Calculated properties

CuBe<sub>3</sub>AlO<sub>5</sub> (space group R3m) by r2SCAN meta-GGA -> formation energy from the elements -2.69 eV atom⁻¹